First-principles data

r2SCAN predicts that LiPuO3 (space group P63/mmc) has a cell volume V (Z = 2) of 114.0 Å³.

SevenNet-l3i5 (machine-learned potential) gives TiMoC2 (space group Pmm2) a cell volume V of 41.03 Å³ and a number of atoms in the cell of 4.

HSE06 gives Al3BC2 (space group P-3m1) a unit-cell volume (Z = 2) of 139.7 Å³.

r2SCAN+D3(BJ) predicts that C6Br4O6Ru2 (space group C2/m, No. 12) has a unit cell volume (36 atoms) of 694.4 Å³.

r2SCAN gives SnGe3C6 (space group I-4m2, No. 119) a volume of the unit cell of 229.8 Å³ and a number of atoms in the cell of 20.

PET-OMat-S (machine-learned potential) gives Nb (space group Im-3m) a unit cell volume (2 atoms) of 36.58 Å³.

r2SCAN predicts that mercury difluoride (space group P6_3/mmc, No. 194) has a unit cell volume of 76.20 Å³ and a number of atoms in the cell of 6.

r2SCAN gives SrSiVBiO8 (space group P3, No. 143) a conventional cell volume (Z = 1) of 159.5 Å³.

rev-vdW-DF2 predicts that AlSbTe (space group Pnma, No. 62) has a volume of the conventional unit cell of 377.8 Å³ and a number of formula units Z of 4.

PET-MAD-S 1.6 (machine-learned potential) predicts that Ga4AsSb3 (space group P3m1) has a unit cell volume of 219.2 Å³ and a number of atoms in the cell of 8.

r2SCAN predicts that LuSc2N (space group P6_3/mmc, No. 194) has a unit cell volume of 151.3 Å³ and a number of formula units Z of 2.

HSE06 gives Ti2As (space group P4/nmm, No. 129) a conventional cell volume of 93.99 Å³ and a number of atoms in the cell of 6.

SevenNet-0 (machine-learned potential) predicts that Pb4CdSe2STe2 (space group Cm, No. 8) has a cell volume of 1198 Å³, a number of formula units Z of 4 and a volume per atom of 29.94 Å³.

r2SCAN+rVV10 gives CsCuHfTe3 (space group Cmcm, No. 63) a cell volume V (Z = 4) of 759.1 Å³ and a volume per atom of 31.63 Å³.

r2SCAN+rVV10 predicts that HfMoS2Te2 (space group P-6m2, No. 187) has a conventional cell volume of 142.8 Å³ and a number of atoms in the cell of 6.

PW91 predicts that B1 indium mononitride has a conventional cell volume of 103.5 Å³, a number of atoms in the cell of 8 and a volume per atom of 12.94 Å³.

Stillinger-Weber (force field) predicts that Cd4ZnS5 (space group I-4m2, No. 119) has a volume of the unit cell of 474.2 Å³ and a number of formula units Z of 2.

r2SCAN predicts that SC16 gallium monoarsenide has a unit cell volume of 337.3 Å³ and a number of atoms in the cell of 16.

r2SCAN gives YGaH2 (space group Cmcm, No. 63) a unit cell volume of 192.2 Å³ and a number of formula units Z of 4.

r2SCAN+rVV10 gives K2AgAsSe4 (space group I-42m, No. 121) a unit cell volume (16 atoms) of 429.9 Å³ and a volume per atom of 26.87 Å³.

PBE gives Y3Ti2AlO9 (space group P-3m1, No. 164) a cell volume V (Z = 1) of 169.6 Å³.

r2SCAN predicts that NiCo3Si4 (space group R3, No. 146) has a unit cell volume (hexagonal axes, Z = 3) of 255.3 Å³ and a volume per atom of 10.64 Å³.

GAM predicts that Ba2CuAuO4 (space group P4/mmm, No. 123) has a unit-cell volume (Z = 1) of 146.6 Å³.

PET-MAD-S 1.6 (machine-learned potential) gives GeC (space group Imm2) a conventional cell volume (Z = 6) of 145.0 Å³ and a volume per atom of 12.09 Å³.

r2SCAN+D4 gives Sc2CF2 (space group P-3m1) a cell volume V (Z = 1) of 61.40 Å³.

r2SCAN predicts that Al3O3N (space group R-3m) has a cell volume (hexagonal axes, 42 atoms) of 381.4 Å³.

rev-vdW-DF2 predicts that TaNb2WSe8 (space group Pmm2, No. 25) has a cell volume of 261.4 Å³ and a number of atoms in the cell of 12.

MACE-MPA-0 (machine-learned potential) gives InGa6P7 (space group Imm2, No. 44) a unit-cell volume of 607.2 Å³ and a number of atoms in the cell of 28.

PET-OMat-S (machine-learned potential) predicts that HfSiN (space group Cmmm, No. 65) has a conventional cell volume of 167.2 Å³ and a number of formula units Z of 4.

r2SCAN gives Fe2HfSb (space group P63/mmc) a cell volume of 130.6 Å³, a number of formula units Z of 2 and a volume per atom of 16.32 Å³.

r2SCAN gives YZr3N4 (space group Pm-3m) a unit cell volume (Z = 1) of 100.7 Å³.

r2SCAN predicts that Cs3MoO8 (space group I-42m, No. 121) has a cell volume of 456.2 Å³ and a number of atoms in the cell of 24.